{"compound": "Pd₅Cu₇", "space_group": "#12", "method": "r2SCAN meta-GGA", "4d orbital population per Pd atom (occupied states)": 9.5, "occupied Pd 4d band center relative to the Fermi level [eV]": -2.75, "3d orbital population per Cu atom (occupied states)": 9.8, "occupied Cu 3d band center relative to the Fermi level [eV]": -2.38}
{"compound": "C₉H₈N₄", "space_group": "#86", "method": "r2SCAN+rVV10", "electron band mass [m_e]": 2.20}
{"compound": "Ca₃Cd₂Al", "space_group": "#123", "method": "PET-MAD-S 1.6 (machine-learned potential)", "remark": "without LO-TO splitting", "highest optical phonon frequency at Γ [cm^-1]": 212}
{"compound": "Li3PO4", "space_group": "P-3m1", "method": "r2SCAN meta-GGA", "electron band mass [m_e]": 0.66}
{"compound": "SrMgCoF₆", "space_group": "#163", "method": "r2SCAN+U", "phonon contribution to the Helmholtz free energy (T = 50 K) [meV/atom]": 49, "phonon contribution to the Helmholtz free energy (T = 100 K) [meV/atom]": 47, "phonon contribution to the Helmholtz free energy (T = 200 K) [meV/atom]": 34, "phonon contribution to the Helmholtz free energy (T = 298 K) [meV/atom]": 13, "phonon contribution to the Helmholtz free energy (T = 600 K) [meV/atom]": -92, "phonon contribution to the Helmholtz free energy (T = 1000 K) [meV/atom]": -289}
{"compound": "Chevrel-phase Mo₃Te₄(11-20)/CsCl-type ThTe(100) stack", "method": "r2SCAN+rVV10", "work of separation per unit area [J m-2]": 2.52, "minimum distance across the interface d_min [Å]": 3.05, "Φ(Mo₃Te₄) − Φ(ThTe) [eV]": 1.14}
{"compound": "MoPt2-type VPt₂", "system": "-0.75% biaxial strain in the (010) plane", "method": "SG4", "average DOS within approximately ±0.2 eV of the Fermi level [states/eV per atom]": 0.662, "⟨v_F⟩ [10⁵ m/s]": 4.834, "strain energy [meV/atom]": 1.956, "direction-averaged in-plane stress σ_ip (positive for tension) [GPa]": -2.797}
{"compound": "C₁₄H₁₄N₂O", "space_group": "#2", "method": "HSE06 hybrid DFT", "calculated E_gap [eV]": 2.8}
{"compound": "Ge(TeO₃)₂", "space_group": "#14", "system": "conduction-band electrons", "method": "HSE06 + spin-orbit coupling", "Seebeck coefficient S at T = 300 K and doping concentration 1e+18 cm⁻³ [uV/K]": -688, "Seebeck coefficient S at T = 300 K and doping concentration 1e+19 cm⁻³ [uV/K]": -490, "Seebeck coefficient S at T = 300 K and doping concentration 1e+20 cm⁻³ [uV/K]": -294, "Seebeck coefficient S at T = 300 K and doping concentration 1e+21 cm⁻³ [uV/K]": -106}
{"compound": "V₂C (100)", "space_group": "#62", "system": "top layer V, then C", "method": "r2SCAN meta-GGA", "work function φ [eV]": 3.3}
{"compound": "Pa₇Te", "space_group": "#225", "method": "r2SCAN meta-GGA", "interband part of Im ε(ω) at a photon energy of 3 eV": 18, "interband part of Im ε(ω) at a photon energy of 5 eV": 12}
{"compound": "NbIrNiAl", "space_group": "P42/mmc", "method": "PET-OMat-S (machine-learned potential)", "remark": "without LO-TO splitting", "highest optical phonon frequency at Γ [cm^-1]": 353}